compound; space group; functional; result
Pt2AgGa; P4/mmm; r²SCAN; "unit cell volume (Z = 1) 61.56 Å³; volume per atom 15.39 Å³"
GaAs; -; GFN1-xTB (tight binding); "unit cell volume (8 atoms) 192.7 Å³; volume per atom 24.09 Å³"
Hf3ZrMo6Cr2; R3m; r²SCAN; unit cell volume (hexagonal axes, 36 atoms) 618.6 Å³
UZr2O6; Pmmn; r2SCAN+rVV10; "unit cell volume 215.3 Å³; number of formula units Z 2"